DFT results

r2SCAN with HSE06 band edges gives an oxygen vacancy in Sm2CoScO6 [P2_1/c] (site 4e at 0.33 0.03 0.24) (remark: further charges may be stable) a zero phonon line (electron capture at charge +2) of 2.55 eV, a relaxation energy (electron capture at charge +2) of 0.79 eV, a mean phonon energy (electron capture at charge +2) of 65 meV, a lower bound on the Huang Rhys factor (electron capture at charge +2) of 12.2 and an emission peak if radiative (electron capture at charge +2) of 1.76 eV.